crystal	space group	measured	method	result
MnPt3Si	P4/nmm	-	PBE	mass density 14.47 g cm⁻³; decomposition energy (negative if stable) 15 meV atom⁻¹; E_coh 5.62 eV per atom; total DOS at the Fermi energy 0.31 per eV per atom
P3 Rb2	Fmmm, #69	-	PBE	mass density 2.65 g cm⁻³; decomposition energy (negative if stable) -42 meV atom⁻¹; E_coh 2.86 eV per atom
Nowotny–Juza lithium zinc arsenide	-	density 4.58 g/cm³ (zincblende)	r²SCAN	mass density 4.75 g cm⁻³; decomposition energy (negative if stable) -123 meV atom⁻¹; E_coh 2.60 eV per atom
Ta2Si (ditantalum silicide)	P4/nmm, #129	Ta2Si (Al2Cu type, I4/mcm): density 13.56 g/cm³	PBE	mass density 12.93 g cm⁻³; decomposition energy (negative if stable) 183 meV atom⁻¹; E_coh 7.32 eV per atom; total DOS at the Fermi energy 0.53 per eV per atom